{"compound": "Pt5VGe", "space_group": "P4/mmm", "method": "DFT (r2SCAN)", "vanadium electric field gradient (V_zz) [×10²¹ V/m²]": -2.71, "V-site field-gradient asymmetry parameter": 0.00, "magnitude of e²qQ/h at the V site [MHz]": 3.41, "highest V NQR frequency [MHz]": 0.730, "germanium electric field gradient (V_zz) [×10²¹ V/m²]": 1.62, "Ge-site field-gradient asymmetry parameter": 0.00}
{"compound": "ZrCa6O8", "space_group": "Fm-3m", "method": "DFT (r2SCAN)", "incompressibility [GPa]": 108}
{"compound": "Cr2Ni9Ge", "space_group": "P4/mmm", "method": "DFT (r2SCAN)", "G [GPa]": 94.8, "Young's modulus (Y) [GPa]": 245, "Poisson's ratio": 0.29, "ρ_calc [g/cm3]": 8.88, "inverse volume compressibility [GPa]": 199, "elastic anisotropy index Aᵁ": 1.2}
{"compound": "ZnSeO4", "space_group": "Cmcm", "method": "DFT (r2SCAN)", "m_e* along a [m_0]": 0.32, "electron effective mass m_e* along the b direction [m_0]": 0.42, "c-axis electron effective mass [m_0]": 0.48}
{"compound": "MnBiO3", "space_group": "Pnma", "system": "neutral V_{O} defect, Wyckoff position 8d at (0.21, 0.55, 0.67), in the O-rich limit", "method": "r²SCAN+U", "Δμ_tot [μ_B]": 2}
{"compound": "SnAlAgSe4", "space_group": "I-4", "method": "BEEF-vdW", "volume per atom [Å3/atom]": 28.9}
{"compound": "zinc-blende CdSe", "space_group": "F-43m", "method": "DD-r²SCANH with spin-orbit coupling", "DD-r2SCANH minimum direct gap minus fundamental gap [eV]": 0.00}
{"compound": "In2Al5As5P2", "space_group": "R3m", "method": "PET-MAD-S 1.6 (machine-learned potential)", "incompressibility [GPa]": 67}
{"compound": "InAu2Mg4", "space_group": "R-3m", "method": "DFT (r2SCAN)", "color coordinate L*": 91, "a* value": -2, "b* coordinate in CIELAB colour space": -1, "metric chroma C*_ab": 2}
{"compound": "MgO (100)/Ba2ZnAs2 (010) interface", "method": "r²SCAN+rVV10", "work of separation [J/m2]": 0.498, "shortest nearest-neighbor distance across the interface [Å]": 2.98, "interface dipole (ID) [eV]": 0.0883}
{"compound": "SrCd2Ga2", "space_group": "I4/mmm", "method": "DFT (r2SCAN)", "net magnetic moment μ [μB per atom]": 0.00}
{"compound": "NpS2Br2", "space_group": "C2/m", "method": "r²SCAN+rVV10", "m_h* along c [m_0]": 4.8, "hole effective mass along the b axis [m_0]": 14, "m_h* normal to the bc plane [m_0]": 41}
{"compound": "HfZr2SiC4", "space_group": "P3m1", "method": "PET-OMAD-S (machine-learned potential)", "E_f [eV atom⁻¹]": -0.07}
{"compound": "Al4AgPdSr2", "space_group": "Amm2", "method": "DFT (r2SCAN)", "400–700 nm absorption cross section per volume of a sphere in water in the small-particle limit [μm²/μm³]": 22, "700–1350 nm absorption cross section per volume of a sphere in water in the small-particle limit [μm²/μm³]": 7.5}
{"compound": "amorphous Ge24Sb20Se50.4Te5.6", "method": "hybrid DFT (HSE06)", "remark": "a learned potential made the glass", "calculated electronic band gap ignoring tail states [eV]": 1.863}
{"compound": "MnCdPoO6", "space_group": "P-31c", "method": "DFT (r2SCAN)", "magnitude of the Mn spin magnetic moment with spin-orbit coupling [μ_B]": 2.43}